L12 VNi₃ (#221) by DFT (PBEsol) => density of states within about 0.4 eV of the Fermi energy 1.177 states/eV per atom, spin polarisation near the Fermi level 52.65 %, largest normal-mode wavenumber at the simulation cell's Brillouin-zone center 277.5 cm-1, maximum local spin moment 0.848 μ_B